DFT results

r2SCAN+rVV10 run on rhombohedral CsHf2Te3Se (space group R-3m, rhombohedral) finished: volume of the conventional unit cell (hexagonal axes, 42 atoms) = 1540 Å³
r2SCAN+D3(BJ) run on cubic MgO (space group Fm-3m, cubic) finished: cell volume (Z = 4) = 73.63 Å³
DFT (r2SCAN) run on perovskite LuGaO3 (space group Pnma, orthorhombic) finished: cell volume V (20 atoms) = 213.2 Å³
DFT (r2SCAN) run on CaMg3Te8 (space group R-3) finished: conventional cell volume (hexagonal axes, 36 atoms) = 1121 Å³
DFT (PBEsol) run on monoclinic GdGaAl2O6 (space group Cm, monoclinic) finished: cell volume = 225.5 Å³, number of formula units Z = 2
DFT (PBEsol) run on trigonal YbZn2As2 (space group P-3m1, trigonal) finished: unit cell volume (Z = 1) = 98.91 Å³
DFT (r2SCAN) run on triclinic MgAg6Ga (space group P-1, triclinic) finished: cell volume V (8 atoms) = 144.1 Å³
DFT (r2SCAN) run on tausonite (SrTiO3) finished: unit-cell volume (Z = 1) = 59.64 Å³
DFT (r2SCAN) run on orthorhombic Sm2MnRu2RhSi4 (space group C222, orthorhombic) finished: cell volume V (Z = 2) = 335.4 Å³, volume per atom = 16.77 Å³
DFT (PBEsol) run on tetragonal MnCdNi2 (space group I4/mmm, tetragonal) finished: volume of the conventional unit cell = 104.3 Å³, number of formula units Z = 2
MACE-MPA-0 (machine-learned potential) run on orthorhombic GaAlBN3 (space group Imm2, orthorhombic) finished: conventional cell volume = 110.8 Å³, number of atoms in the cell = 12, volume per atom = 9.232 Å³
DFT (r2SCAN) run on Hf20Ag3Sn12Bi (space group P-31m) finished: unit-cell volume (36 atoms) = 762.8 Å³